According to r²SCAN, Pd3Zn (I4/mmm) has a product of resistivity and electron mean free path along the least favourable axis of 18.8 ×10⁻¹⁶ Ω m² and a degree of transport spin polarisation of 4 %.